Computed values

With PBE, we obtain for Heusler DyAg2In (remark: 4f moments left out) a magnetic moment of 0.00 μB/formula unit.
Calculations on cubic Ca6HfO8 (space group Fm-3m, cubic) with r2SCAN+rVV10 yield a magnetic moment of 0.00 μB/formula unit.
Calculations on monoclinic Cs4KTlTi2O7 (space group P2_1, monoclinic) with r2SCAN yield a magnetic moment of 0.00 μB/formula unit.
Calculations on rhombohedral Tl2CaO2 (space group R-3m, rhombohedral) with r2SCAN yield a magnetic moment of 0.00 μB/formula unit.
Calculations on monoclinic PuGeF7 (space group P2_1, monoclinic) with r2SCAN+U yield a magnetic moment of 5.00 μB/formula unit.
With r2SCAN+rVV10, we obtain for orthorhombic Tc3Ge2As (space group Pnma, orthorhombic) (remark: the magnetic order is undecided) a magnetic moment of 0.00 μB/formula unit.
With PBE, we obtain for monoclinic Li7CuO5(O2)3 (space group Cm, monoclinic) a magnetic moment of 0.88 μB/formula unit.
With r2SCAN+rVV10, we obtain for trigonal Cs2InRhTe2Se2 (space group P-3m1, trigonal) a magnetic moment of 0.00 μB/formula unit.
With r2SCAN, we obtain for tetragonal Sc5Mn4Pd (space group P4/mmm, tetragonal) (remark: another spin order may be lower) a magnetic moment of 13.19 μB/formula unit.
Calculations on orthorhombic SiBrCl (space group Cmcm, orthorhombic) with r2SCAN+rVV10 yield a magnetic moment of 0.00 μB/formula unit.
Calculations on tetragonal Ti5Zn4Al (space group P4/mmm, tetragonal) with PBEsol (remark: doubtful) yield a magnetic moment of 0.67 μB/formula unit.
With MVS, we obtain for tetragonal Rh2CoPb (space group I4/mmm, tetragonal) (remark: another spin order may be lower) a magnetic moment of 2.67 μB/formula unit.
With r2SCAN+rVV10, we obtain for tetragonal CuCdAsSe4 (space group I-4, tetragonal) a magnetic moment of 0.00 μB/formula unit.
With r2SCAN+U, we obtain for monoclinic BiZnCrO5 (space group P2_1/c, monoclinic) a magnetic moment of 1.00 μB/formula unit.
Calculations on orthorhombic BeAlRhSe4 (space group Imma, orthorhombic) with r2SCAN yield a magnetic moment of 0.00 μB/formula unit.
With r2SCAN, we obtain for tetragonal CuFe2O2F4 (space group P4_2/mnm, tetragonal) a magnetic moment of 0.00 μB/formula unit.
Calculations on trigonal Rb2Ti3F14 (space group P321, trigonal) with r2SCAN+U yield a magnetic moment of 0.00 μB/formula unit.
Calculations on α-CdSO4 with r2SCAN+rVV10 yield a magnetic moment of 0.00 μB/formula unit.
With PBEsol+SOC, we obtain for cubic VCo2Si (space group Fm-3m, cubic) a magnetic moment of 2.64 μB/formula unit.
Calculations on cubic LaAgAlTaO6 (space group F-43m, cubic) with HSE06 yield a magnetic moment of 0.00 μB/formula unit.
Calculations on trigonal Cu7Ni2Te12 (space group P-31m, trigonal) with r2SCAN+rVV10 yield a magnetic moment of 0.00 μB/formula unit.
With r2SCAN, we obtain for monoclinic Ta3SbS6 (space group Cm, monoclinic) a magnetic moment of 0.00 μB/formula unit.
With r2SCAN+D4, we obtain for triclinic H3BO3 (space group P-1, triclinic) a magnetic moment of 0.00 μB/formula unit.
Calculations on orthorhombic AlSbO4 (space group Pnc2, orthorhombic) with HSE06 yield a magnetic moment of 0.00 μB/formula unit.
With r2SCANh, we obtain for TiSi2O6 (space group C2/c) a magnetic moment of 0.00 μB/formula unit.
Calculations on Sr3CaZn (space group C2/m) with r2SCAN yield a magnetic moment of 0.1 μB/formula unit.
With r2SCAN+rVV10, we obtain for tetragonal CsRbSe (space group I4/m, tetragonal) a magnetic moment of 0.00 μB/formula unit.
With r2SCAN, we obtain for rhombohedral IrCo4 (space group R-3m, rhombohedral) (remark: another spin order may be lower) a magnetic moment of 8.28 μB/formula unit.
Calculations on triclinic Na2LiAlF6 (space group P-1, triclinic) with r2SCAN+rVV10 yield a magnetic moment of 0.00 μB/formula unit.
With r2SCAN, we obtain for rhombohedral AgBeGaO3 (space group R3m, rhombohedral) a magnetic moment of 0.00 μB/formula unit.
With r2SCAN, we obtain for rhombohedral MgCr3VSe8 (space group R3m, rhombohedral) (remark: another spin order may be lower) a magnetic moment of 9.00 μB/formula unit.
Calculations on monoclinic VCrCl4I2 (space group C2/m, monoclinic) with HSE06 (remark: not the ground state) yield a magnetic moment of 5.00 μB/formula unit.